| Compound | Symmetry | Method | Result |
|---|---|---|---|
| rutile vanadium dioxide | P4₂/mnm | DFT (PBEsol) | volume of the conventional unit cell (6 atoms) 57.66 Å³ |
| Pd₃Pt₂Co | R32 | SevenNet-0 (machine-learned potential) | cell volume (hexagonal axes, Z = 3) 268.5 Å³ |
| Ga₂TeSe | P6̄m2 | DFT-LDA | unit-cell volume 207.6 Å³; number of formula units Z 2; volume per atom 25.95 Å³ |
| antimony selenoiodide | Pnma | r2SCAN0 | unit cell volume (12 atoms) 402.8 Å³ |
| IrO₅P | C2/c | r2SCAN meta-GGA | unit cell volume 334.9 Å³; number of atoms in the cell 28; volume per atom 11.96 Å³ |
| Ga₃ZnAu₂ | P4̄m2 | r2SCAN meta-GGA | unit cell volume (6 atoms) 111.7 Å³; volume per atom 18.62 Å³ |
| Al₂Ga₃InN₆ | P3m1 | PET-MAD-S 1.6 (machine-learned potential) | volume of the unit cell 140.7 Å³; number of atoms in the cell 12 |
| Ru₂VMg | P4/mmm | r2SCAN meta-GGA | cell volume 56.30 Å³; number of formula units Z 1 |
| RhAl3 | Pm-3m | PET-OMAD-S (machine-learned potential) | unit-cell volume (4 atoms) 56.91 Å³ |
| HRhO₂ | Pmn2₁ | rVV10 | volume of the conventional unit cell 78.54 Å³; number of formula units Z 2 |
| FeSb2O4 | P42/mbc | r2SCAN0 | volume of the conventional unit cell (28 atoms) 437.9 Å³; volume per atom 15.64 Å³ |
| Rh3PtAl4 | Pmmm | r2SCAN meta-GGA | unit cell volume 108.2 Å³; number of atoms in the cell 8 |
| TiNb2S6 | P-3m1 | vdW-DF3-opt2 | unit cell volume (9 atoms) 167.4 Å³ |
| GaGdGe₂O₇ | P2₁/c | r2SCAN meta-GGA | cell volume 534.2 Å³; number of atoms in the cell 44 |
| Ca₃BaLi₆P₂N₈ | P2₁/c | r2SCAN meta-GGA | unit cell volume 506.4 Å³; number of atoms in the cell 40 |
| B1 lanthanum arsenide | - | rSCAN | cell volume (Z = 4) 238.3 Å³; volume per atom 29.79 Å³ |
| IrGaAl4 | I41/amd | r2SCAN meta-GGA | unit-cell volume 419.0 Å³; number of formula units Z 4; volume per atom 17.46 Å³ |
| Mo₂VTi₂ | R3̄m | r2SCAN meta-GGA | unit cell volume (hexagonal axes) 230.9 Å³; number of formula units Z 3 |
| GdScS3 | Pnma | r2SCAN+rVV10 | volume of the unit cell 426.0 Å³; number of formula units Z 4 |
| RbTiO(NO3)3 | P21 | r2SCAN+rVV10 | volume of the unit cell (Z = 2) 428.7 Å³; volume per atom 14.29 Å³ |
| LaPdGaSi | Cmcm | MACE-MPA-0 (machine-learned potential) | volume of the conventional unit cell 334.8 Å³; number of formula units Z 4 |
| CrNb₃MoN₅ | Imm2 | SevenNet-l3i5 (machine-learned potential) | conventional cell volume (20 atoms) 210.5 Å³; volume per atom 10.53 Å³ |
| In₂SSe₂ | Cc | r2SCAN meta-GGA | unit-cell volume 584.0 Å³; number of atoms in the cell 20; volume per atom 29.20 Å³ |
| ScHfC₂N₅ | P6₃/mmc | r2SCAN+rVV10 | unit cell volume 240.3 Å³; number of formula units Z 2; volume per atom 13.35 Å³ |
| La2Si2O7 | P-1 | r2SCAN meta-GGA | conventional cell volume 301.4 Å³; number of formula units Z 2 |
| MnP-type platinum silicide | - | r2SCAN meta-GGA | cell volume 120.8 Å³; number of atoms in the cell 8 |
| Ag3TlGa2S6 | I-4 | HSEsol | volume of the unit cell 1065 Å³; number of atoms in the cell 48 |
| YC | I4/mmm | r2SCAN+rVV10 | unit-cell volume 281.0 Å³; number of formula units Z 8; volume per atom 17.56 Å³ |
| Cs₂N₃Br | I4/mmm | r2SCAN+rVV10 | unit-cell volume (Z = 2) 329.9 Å³; volume per atom 27.49 Å³ |
| Ge₃C | P3m1 | DFT (PBE) | unit cell volume 142.7 Å³; number of atoms in the cell 8 |
| ScCuTe₂ | P3m1 | r2SCAN+rVV10 | cell volume 102.2 Å³; number of formula units Z 1; volume per atom 25.55 Å³ |
| CdCu₂GeTe₄ | Fmm2 | DFT (PBEsol) | unit cell volume 897.3 Å³; number of formula units Z 4 |